Simulation summary

Task: estimate the r2SCAN+D4 result for Nb₃Se₄ (space group P6₃/m, hexagonal).
Answer: volume of the conventional unit cell (Z = 2) 304.9 Å³

Q: What does r2SCAN give for Ba₃MgSi₂O₈ (space group P3̄, trigonal)?
A: The unit cell volume (42 atoms) is 596.0 Å³ and the volume per atom is 14.19 Å³.

Task: estimate the LDA result for MgPbO₂ (space group P4mm, tetragonal).
Answer: unit cell volume 193.8 Å³ and number of formula units Z 3

Task: estimate the LDA result for InGaSe2 (space group P-3m1).
Answer: volume of the unit cell 205.7 Å³ and number of formula units Z 2

Q: What does r2SCAN+rVV10 give for SrH₂S₂ (space group P3̄m1, trigonal)?
A: The volume of the conventional unit cell (Z = 1) is 108.0 Å³.

Task: estimate the MACE-MPA-0 (machine-learned potential) result for AlWCo₄ (space group F4̄3m, cubic).
Answer: conventional cell volume (Z = 4) 279.5 Å³

Task: estimate the r2SCAN result for SrGaSn3 (space group C2/m).
Answer: unit cell volume 557.8 Å³ and number of atoms in the cell 20

Task: estimate the SevenNet-0 (machine-learned potential) result for Ga₂BiAlO₆ (space group Cm, monoclinic).
Answer: volume of the conventional unit cell 247.6 Å³ and number of atoms in the cell 20

Task: estimate the r2SCAN result for Ca₂RhGeSn (space group C2/m, monoclinic).
Answer: unit-cell volume (Z = 4) 469.9 Å³

Task: estimate the LDA result for CaCu₂As₂ (space group P3̄m1, trigonal).
Answer: conventional cell volume (Z = 1) 91.19 Å³

Q: What does PBEsol give for ilmenite CoTiO₃?
A: The cell volume V (hexagonal axes, Z = 6) is 297.0 Å³ and the volume per atom is 9.900 Å³.

Q: What does PBE give for AuZr2 (space group I4/mmm)?
A: The volume of the unit cell is 127.6 Å³ and the number of formula units Z is 2.